First-principles data

## Li2SrAg2Sb2 [R-3m]
r2SCAN results
EFG asymmetry (Ag): 0.00
principal component of the electric field gradient at the antimony site: -8.91 ×10²¹ V/m²
EFG asymmetry (Sb): 0.00
magnitude of e²qQ/h at the Sb site: 117 MHz
highest Sb NQR frequency: 35.1 MHz

## Hf4AgC2S [P-6m2]
PBEsol results
bulk modulus B_0: 157 GPa

## I4/mmm La2BiO2(103) on P-4m2 AlInP2(100) [zincblende (110)]
r2SCAN+rVV10 results
remark: this method failed a lab check: work of separation
interface separation energy: 1.03 J/m^2

## MgAuGa5 [P4/mmm]
r2SCAN results
mean Mg Bader volume: 6.3 Å^3
mean Au Bader volume: 24.0 Å^3
mean Ga Bader volume: 19.9 Å^3

## Sc5Au2Sb [I4/mcm]
r2SCAN results
remark: metallic, and in good metals electrons carry most of the heat
bulk modulus divided by modulus of rigidity: 2.39
v_l: 4.23 km s⁻¹
transverse speed of sound: 2.19 km s⁻¹
average elastic wave velocity v_m: 2.45 km s⁻¹
Debye temperature: 261 K
amorphous limit of the lattice thermal conductivity: 0.61 W m⁻¹ K⁻¹

## Ti1 W3 [Pm-3n]
HSE06 results
N(E) within ~0.2 eV of E_F: 0.851 states/eV per atom

## Bi2 O11 Ti4 [C2/c], bismuth interstitial (Bi_i), defect formation energy minimized over growth conditions
r2SCAN with HSE06 band edges results
remark: further charges may be stable
formation energy (E_F = E_g/2): 1.57 eV

## Rh1 Si1 Te1 [P2_1/c]
HSE06 + spin-orbit coupling results
Seebeck coefficient along the most conductive principal axis at 600 K without doping: 315 μV K⁻¹
Seebeck coefficient along the most conductive principal axis at 900 K without doping: 246 μV K⁻¹
S (undoped, second-best conducting axis, 600 K): 256 μV K⁻¹
S (undoped, second-best conducting axis, 900 K): 169 μV K⁻¹
Seebeck coeff. (intrinsic, 3rd most conductive direction, 600 K): -279 μV K⁻¹
Seebeck coeff. (intrinsic, 3rd most conductive direction, 900 K): -142 μV K⁻¹